First-principles data

## SnO1.5S0.5 in P42/mnm, random alloy
r2SCAN meta-GGA results
remark: The cell didn't keep the structure that is given, since its atoms moved up to 1.2 Å from their sites, so its values are those of a distorted form
avg. interatomic distance for bonded Sn–O pairs: 2.14 Å
avg. interatomic distance for bonded Sn–S pairs: 2.48 Å